Computed values

[r2SCAN with HSE06 band edges] rhombohedral Ba₂LaSbO₆ (#148), F on the O site: zero-phonon energy for hole capture at a centre of charge -1 = 3.63 eV, Franck–Condon shift for hole capture at charge -1 = 1.37 eV, average phonon energy for hole capture in charge state -1 = 53 meV, Huang–Rhys factor (lower bound) for hole capture in the -1 charge state = 25.9, classical activation energy for non-radiative capture of a hole by the defect with charge -1 = 0.93 eV, emission peak energy for radiative hole capture in charge state -1 = 2.26 eV
[hybrid DFT (HSE06)] Ca6ZrSe8 (Fm-3m), (100) surface, ending in Se over Ca4Se2, from the bulk band edges: surface ionisation energy = 5.36 eV